Calculated properties

formula & functional & remark & result \\
\hline
P63/mmc Re(0001) on P3221 SiO2(01-11) & r2SCAN+rVV10 with HSE06 band edges & this method failed a lab check: a barrier's change between two metals on one substrate & Φ_Bn 3.19 eV; Φ_Bp 4.68 eV \\
YIn₃ deposited on AlGaN₂ (0001) & r2SCAN with HSE06 band edges & this method failed its lab check & Φ_Bn 2.19 eV; Φ_Bp 1.99 eV \\
cubic GdSb (100)/rhombohedral MgCN₂ (011̄2), fit 2 & r2SCAN+rVV10 with HSE06 band edges & this method failed a lab check: a barrier's change between two metals on one substrate; 4f levels left out & Φ_Bn 1.69 eV; Φ_Bp 3.33 eV \\
tetragonal WSi₂ (001)/cubic VFeSb (110) & r2SCAN+rVV10 with HSE06 band edges & this method failed a lab check: a barrier's change between two metals on one substrate & Φ_Bn 0.43 eV; Φ_Bp 1.01 eV \\
Ag (111)/BeO (101̄0) & r2SCAN+rVV10 with HSE06 band edges & - & Φ_Bn 4.98 eV \\
Pmmn RuB2(001) on P42/mnm MgSb2O6(001) & r2SCAN+rVV10 with HSE06 band edges & this method failed a lab check: a barrier's change between two metals on one substrate & Φ_Bn 0.900 eV; Φ_Bp 2.37 eV \\
WC deposited on CdSe (0001) & r2SCAN with HSE06 band edges & this method failed a lab check: a barrier's change between two contacts on one III–V crystal; this method failed a lab check: a barrier's change between two nitrides or other such compounds on Si or Ge & Φ_Bn -1.00 eV; Φ_Bp 2.42 eV \\
cubic Al (100)/cubic AlP (100), fit 2 & r2SCAN+rVV10 with HSE06 band edges & this method failed a lab check: a barrier's change between two metals on one substrate & Φ_Bn 0.840 eV; Φ_Bp 1.43 eV \\
cubic NiAl (110)/cubic YN (100) & r2SCAN+rVV10 with HSE06 band edges & this method failed a lab check: a barrier's change between two metals on one substrate & Φ_Bn -0.15 eV; Φ_Bp 1.22 eV \\
monolayer WSi2N4 on ZrSiTe & r2SCAN+rVV10 with HSE06 band edges & this method failed a lab check: a barrier's change between two contacts, against spectra & Φ_Bn 1.87 eV; Φ_Bp 0.824 eV \\
NiSi₂ (111)/monolayer ZrNCl & r2SCAN+rVV10 with HSE06 band edges & this method failed a lab check: a barrier's change between two contacts, against spectra & Φ_Bn 0.257 eV; Φ_Bp 2.62 eV \\
cubic MgAg (110)/tetragonal GdVO₄ (100) & r2SCAN+rVV10 with HSE06 band edges & this method failed a lab check: a barrier's change between two metals on one substrate; 4f levels left out & Φ_Bn 0.40 eV; Φ_Bp 4.06 eV \\
V₂Ga₅ deposited on Si (100) & r2SCAN with HSE06 band edges & this method failed its lab check & Φ_Bn 0.50 eV; Φ_Bp 0.62 eV \\
EuSi2 on Si(001) & r2SCAN with HSE06 band edges & this method failed its lab check & Φ_Bn 0.50 eV; Φ_Bp 0.61 eV \\
P63/mcm Hf5Si3(10-10) on P63mc GaN(11-20) & r2SCAN+rVV10 with HSE06 band edges & this method failed a lab check: a barrier's change between two metals on one substrate & Φ_Bn 1.02 eV; Φ_Bp 2.18 eV \\
Er3Si5 on ZnS(110) & r2SCAN with HSE06 band edges & this method failed a lab check: a barrier's change between two contacts on one III–V crystal; this method failed a lab check: a barrier's change between two nitrides or other such compounds on Si or Ge; 4f levels left out & Φ_Bn 1.15 eV; Φ_Bp 2.21 eV \\